chromium dioxide in Pbcn / r2SCAN+U / largest atomic magnetic moment 1.97 μ_B / μ_0M_s 0.83 T / absolute spin polarisation at the Fermi level 100 % / energy of the lowest non-ferromagnetic order relative to the ferromagnetic state 73 meV per magnetic atom; vs measured: CrO2 (P42/mnm): saturation magnetisation = 0.65 T (293 K)
Mg$_{12}$AgIn$_{3}$ in P4/mmm / r2SCAN / ε$_{2}$^inter(3 eV) 5.6 / ε$_{2}$^inter(5 eV) 1.0
TlBiTe2 in R-3m, electrons / HSE06 with spin–orbit coupling / thermoelectric power at 900 K and a carrier density of 1e+18 cm⁻³ -7 uV/K / thermoelectric power at 900 K and a carrier density of 1e+19 cm⁻³ -46 uV/K / thermoelectric power at 900 K and a carrier density of 1e+20 cm⁻³ -158 uV/K / thermoelectric power at 900 K and a carrier density of 1e+21 cm⁻³ -78 uV/K
Y$_{3}$Se$_{2}$ in R-3m / r2SCAN+rVV10 / V$_{zz}$ at the Se nucleus 1.57 ×10²¹ V/m² / asymmetry parameter η of the Se EFG tensor 0.00
F-43m TiCoSb(110) on Pmc21 ScAlN2(010) [wurtzite (10-10)] / r2SCAN+rVV10 / interfacial work of separation 1.97 J/m² / minimum interfacial distance 1.94 angstrom / interfacial dipole 2.00 eV
MoFePt$_{4}$ in C2/m / r2SCAN / N(E$_{F}$) 0.54 per eV per atom
PtGeSe4 in C2/m, electrons / r2SCAN with spin–orbit coupling (remark: The undoped crystal's own electrons and holes change the coefficient by 10 μV/K or more up to 10¹⁸ per cm³ at 600 K and up to 10¹⁹ at 900 K, and the second set's often at heavier doping and lower temperature too. Those values, of which some even have their sign reversed, hang on the gap, and on giving electrons and holes the same relaxation time. r2SCAN usually makes a gap too narrow. HSE06 gives these bands a gap of 0.94 eV) / thermoelectric power at 600 K and a carrier density of 1e+18 cm⁻³ -630 uV/K / thermoelectric power at 600 K and a carrier density of 1e+19 cm⁻³ -527 uV/K / thermoelectric power at 600 K and a carrier density of 1e+20 cm⁻³ -332 uV/K / thermoelectric power at 600 K and a carrier density of 1e+21 cm⁻³ -153 uV/K
ScZrIn$_{6}$ in P4/mmm / r2SCAN / mean atoms-in-molecules (AIM) charge on Sc 1.37 e / mean atoms-in-molecules (AIM) charge on Zr 1.15 e / mean atoms-in-molecules (AIM) charge on In -0.42 e
BiInTe$_{2}$ in R-3m / SCAN / calculated band gap 0.0 eV
(310)-oriented A15 Mo$_{3}$Ge surface in Pm-3n / r2SCAN / γ$_{surf}$ 2.7 J/m²
Mg8IrGa2 in C2/m / r2SCAN / product of resistivity and electron mean free path along the least favourable axis 19.2 ×10⁻¹⁶ Ω m²
ReB in I4$_{1}$/amd / TM (remark: doubtful: it includes the strain energy of another functional's geometry) / ΔE$_{f}$ -0.1 eV/atom
cobalt monogermanide in C2/m / r2SCAN / N(E$_{F}$) 0.60 per eV per atom
Sr$_{4}$CoN$_{3}$ in Cmmm / r2SCAN / largest atomic magnetic moment 2.06 μ_B / μ_0M_s 0.00 T / energy of the lowest non-ferromagnetic order relative to the ferromagnetic state -67 meV per magnetic atom
KTaW$_{5}$S$_{12}$ in Pm / r2SCAN+rVV10 / mean atomic volume 23 Å3/atom
TiAu$_{4}$Zn in C2/m / r2SCAN / stiffness coefficient c$_{44}$ 64.8 GPa / stiffness coefficient c$_{55}$ 41.6 GPa / stiffness coefficient c$_{66}$ 69.9 GPa / stiffness coefficient c$_{15}$ -5.3 GPa / stiffness coefficient c$_{25}$ -9.7 GPa / stiffness coefficient c$_{35}$ 21.9 GPa
CoRu3 in P63/mmc / r2SCAN / mean atoms-in-molecules (AIM) charge on Co 0.15 e / mean atoms-in-molecules (AIM) charge on Ru -0.05 e
MgIr$_{2}$Ga in Fm-3m / r2SCAN / absorption cross section per unit volume of a small sphere in water from 400 to 700 nm 18 μm²/μm³ / absorption cross section per unit volume of a small sphere in water from 700 to 1350 nm 10 μm²/μm³
In$_{2}$SiGeO$_{7}$ in Imma / MACE-MPA-0 (machine-learned potential) / bulk modulus B$_{0}$ 202 GPa
C$_{14}$H$_{24}$Br$_{3}$CoN$_{4}$ in P-1 / r2SCAN+rVV10 / stiffness coefficient c$_{44}$ 10.6 GPa / stiffness coefficient c$_{55}$ 11.6 GPa / stiffness coefficient c$_{66}$ 4.4 GPa / stiffness coefficient c$_{14}$ 1.3 GPa / stiffness coefficient c$_{15}$ 8.5 GPa / stiffness coefficient c$_{16}$ 0.3 GPa
Sr$_{4}$Ca$_{8}$Mg in C2/m / r2SCAN / Sr 4d partial density of states at the Fermi level per eV per Sr atom 1.11 / Ca 3d partial density of states at the Fermi level per eV per Ca atom 0.75
non-crystalline In$_{40}$O$_{60}$, Se dopant on an O site (SeO) / HSE06 (remark: this method missed its lab check; a learned potential made the glass; often inside a band) / standard deviation over sites of the vertical charge transition level above the VBM, charge +1 to 0 0.23 eV
CaLaAgTe$_{3}$ in P2$_{1}$/m, at T = 300 K / r2SCAN+rVV10 / third-order force as a percentage of the second-order force for classical thermal displacements 22 / percentage contribution of four-phonon processes to the scattering of heat-carrying phonons 10 / percentage of lattice thermal conductivity from wave-like tunnelling 10
ScZr$_{2}$Ni$_{3}$Al$_{3}$ in Amm2 / r2SCAN / V$_{zz}$ at the Sc nucleus 1.20 ×10²¹ V/m² / asymmetry parameter η of the Sc EFG tensor 0.75 / Sc quadrupolar coupling constant C$_{Q}$ (absolute value) 6.40 MHz / highest pure quadrupole resonance frequency of scandium 1.29 MHz / V$_{zz}$ at the Zr nucleus 3.57 ×10²¹ V/m² / asymmetry parameter η of the Zr EFG tensor 0.53
chromium(II) oxide in Cccm, at T = 600 K / r2SCAN+U / phononic part of the thermal conductivity for heat flow along the crystallographic a axis 21 W/m·K / κ$_{L}$ along b 21 W/m·K / lattice thermal conductivity along the c axis 19 W/m·K
gamma′-tetranickel nitride, -0.8% isotropic strain within the (001) plane / r2SCAN / crystallographic density D$_{x}$ 8.301 g/cm³ / nearest-neighbor distance averaged over all atoms 1.987 angstrom / minimum first-shell coordination distance d$_{min}$ of Ni 1.831 angstrom / distance from Ni to its farthest first-shell neighbor 2.607 angstrom / lattice strain Δd/d$_{0}$ of the (001) planes 0.573 %
SiSe2F5 in C2/m / r2SCAN+rVV10 / mean Si Bader volume 2.3 Å3 / mean Se Bader volume 25.2 Å3 / mean F Bader volume 13.8 Å3
orthorhombic SnCoZnO4 in Imma / r2SCAN+U / effective mass of electrons 0.28 mₑ
Ni$_{2}$CuGa$_{2}$ in P4/mbm / r2SCAN / stiffness coefficient c$_{11}$ 194 GPa / stiffness coefficient c$_{12}$ 152 GPa / stiffness coefficient c$_{13}$ 132 GPa / stiffness coefficient c$_{33}$ 214 GPa / stiffness coefficient c$_{44}$ 80.0 GPa / stiffness coefficient c$_{66}$ 47.1 GPa
Ti$_{4}$VZn$_{5}$ in Pmmm / r2SCAN / cohesive energy 3.29 eV/atom / crystallographic density D$_{x}$ 6.28 g/cm³
K$_{3}$GdV$_{2}$O$_{8}$ in P2$_{1}$/m / r2SCAN / √⟨u²⟩ per Cartesian component for K at 0 K 0.063 angstrom / √⟨u²⟩ per Cartesian component for Gd at 0 K 0.035 angstrom / √⟨u²⟩ per Cartesian component for V at 0 K 0.040 angstrom / √⟨u²⟩ per Cartesian component for O at 0 K 0.069 angstrom
(110)-oriented TiRu$_{3}$RhAl$_{3}$ surface in P4mm, film 6.4 angstroms in thickness / PBEsol / γ$_{surf}$ 2.5 J/m²